Calculated properties

PET-MAD-S 1.6 (machine-learned potential) run on Sn5S3Se2 [R-3m] finished: lowest optical-branch frequency at the BZ center (negative for an imaginary mode) = -57.68 cm^-1
PBEsol run on PdPtFeNb [I4̄m2] finished: lowest optical-branch frequency at the BZ center (negative for an imaginary mode) = 144.0 cm^-1
PET-OMAD-S (machine-learned potential) run on Mg₃SSe₂ [P3m1] finished: lowest optical-branch frequency at the BZ center (negative for an imaginary mode) = 28.59 cm^-1
r²SCAN run on GaNa₂LuS₄ [I4̄], constrained to the LuAg₂GaS₄ lattice finished: lowest optical-branch frequency at the BZ center (negative for an imaginary mode) = 42.99 cm^-1
r2SCAN+D3(BJ) run on BiSbTe₃ [P2/m], at p = 1 GPa finished: lowest optical-branch frequency at the BZ center (negative for an imaginary mode) = 36.87 cm^-1
HSE06+D3(BJ) run on NbS₂F₂ [P1̄] finished: lowest optical-branch frequency at the BZ center (negative for an imaginary mode) = 122.7 cm^-1
PET-OMAD-S (machine-learned potential) run on Sn₃NO₄F₃ [R3], at p = 5 GPa finished: lowest optical-branch frequency at the BZ center (negative for an imaginary mode) = 61.94 cm^-1
PBEsol run on GaMo₂C [R3m] finished: lowest optical-branch frequency at the BZ center (negative for an imaginary mode) = 117.8 cm^-1, phonon contribution to the basal-plane electrical resistivity at 300 K = 13.63 μΩ·cm, phonon-limited electrical resistivity ρc at 300 K = 39.41 μΩ·cm, electron-phonon coupling constant λ = 0.425, mean free path of electrons at 300 K = 6.633 nm
SOGGA run on PdRaBr₆ [R3̄m] finished: lowest optical-branch frequency at the BZ center (negative for an imaginary mode) = -30.94 cm^-1
PBEsol run on AcAg2BS4 [I222], -2.4% uniaxial strain along [100] finished: lowest optical-branch frequency at the BZ center (negative for an imaginary mode) = 35.63 cm^-1
PET-OMat-S (machine-learned potential) run on Al₂Ga₃BN₆ [P3m1] finished: lowest optical-branch frequency at the BZ center (negative for an imaginary mode) = 82.79 cm^-1
HSEsol run on GaFeGe [F4̄3m] (remark: doubtful: a missing or small moment may come from starting with too little spin, or none) finished: lowest optical-branch frequency at the BZ center (negative for an imaginary mode) = 195.9 cm^-1
PET-OMat-S (machine-learned potential) run on IrCoLuGe₂ [I4̄m2], under biaxial strain of -1.5% in the (001) plane finished: lowest optical-branch frequency at the BZ center (negative for an imaginary mode) = 88.24 cm^-1
SevenNet-0 (machine-learned potential) run on ZnRhIr₂ [I4̄m2] finished: lowest optical-branch frequency at the BZ center (negative for an imaginary mode) = 108.2 cm^-1
MACE-MPA-0 (machine-learned potential) run on GaIn₃As₄ [Pmm2] finished: lowest optical-branch frequency at the BZ center (negative for an imaginary mode) = 49.61 cm^-1
PBEsol run on BiZnHf [I4/mmm], constrained to the TiZnBi lattice finished: lowest optical-branch frequency at the BZ center (negative for an imaginary mode) = 68.25 cm^-1
rVV10 run on Pb₂Tl₂S₃ [C2/m], under biaxial strain of +2% in the (001) plane finished: lowest optical-branch frequency at the BZ center (negative for an imaginary mode) = 33.77 cm^-1
GFN1-xTB (tight binding) run on SnGe₅Si₂ [Amm2] finished: lowest optical-branch frequency at the BZ center (negative for an imaginary mode) = 33.80 cm^-1
SevenNet-0 (machine-learned potential) run on ScCuSi₂O₆ [R32] finished: lowest optical-branch frequency at the BZ center (negative for an imaginary mode) = -145.6 cm^-1
MACE-MPA-0 (machine-learned potential) run on NiAg5 [Cmmm], +1.5% biaxial strain in the (001) plane finished: lowest optical-branch frequency at the BZ center (negative for an imaginary mode) = 78.45 cm^-1
PBEsol run on NiInCu2 [I-4m2] finished: lowest optical-branch frequency at the BZ center (negative for an imaginary mode) = 128.9 cm^-1, phonon contribution to the basal-plane electrical resistivity at 300 K = 6.353 μΩ·cm, phonon-limited electrical resistivity ρc at 300 K = 5.257 μΩ·cm, electron-phonon coupling constant λ = 0.233, mean free path of electrons at 300 K = 13.38 nm
PBEsol run on TlSrRbCl₆ [P312] finished: lowest optical-branch frequency at the BZ center (negative for an imaginary mode) = 14.26 cm^-1, mean electronic dielectric constant ε∞ = 2.766, long-wavelength index of refraction (isotropic average) = 1.663, birefringence (ne − no) = -0.090
PET-MAD-S 1.6 (machine-learned potential) run on AgMgTe₂ [Amm2] finished: lowest optical-branch frequency at the BZ center (negative for an imaginary mode) = 51.78 cm^-1
GFN1-xTB (tight binding) run on PbNb₈ [I4/mmm] finished: lowest optical-branch frequency at the BZ center (negative for an imaginary mode) = 52.86 cm^-1
SevenNet-l3i5 (machine-learned potential) run on CoZnP₂O₇ [P1] finished: lowest optical-branch frequency at the BZ center (negative for an imaginary mode) = 85.96 cm^-1
PBEsol run on CuSnF6 [P-1], -3% uniaxial strain along [010] finished: lowest optical-branch frequency at the BZ center (negative for an imaginary mode) = 100.5 cm^-1
PET-OMat-S (machine-learned potential) run on CaPd2Zn2 [I4/mmm] finished: lowest optical-branch frequency at the BZ center (negative for an imaginary mode) = 44.07 cm^-1
PET-OMat-S (machine-learned potential) run on Sc₂SbSe [R3̄m] finished: lowest optical-branch frequency at the BZ center (negative for an imaginary mode) = 135.9 cm^-1
r²SCAN run on Mg2SnS3O [Cm], +1.8% shear strain between [001] and [010] finished: lowest optical-branch frequency at the BZ center (negative for an imaginary mode) = 85.32 cm^-1
PBEsol run on MnIn2 [P4/mmm] finished: lowest optical-branch frequency at the BZ center (negative for an imaginary mode) = 84.96 cm^-1
PBEsol run on SnFr₂Cl₄ [I4/mmm], constrained to the Fr₂GeCl₄ lattice (remark: doubtful) finished: lowest optical-branch frequency at the BZ center (negative for an imaginary mode) = 31.20 cm^-1, mean electronic dielectric constant ε∞ = 5.418, long-wavelength index of refraction (isotropic average) = 2.328
GFN1-xTB (tight binding) run on CV₂ [P3̄m1] finished: lowest optical-branch frequency at the BZ center (negative for an imaginary mode) = 148.4 cm^-1